First-principles data

r2SCAN+SOC gives Pt8ZnCd5Al2 (space group Amm2) (remark: doubtful: it includes the strain energy of another functional's geometry) a formation energy referenced to the I4/mmm phases of Pt₄Zn₃Al and Pt₄Cd₃Al of 28.90 meV per atom.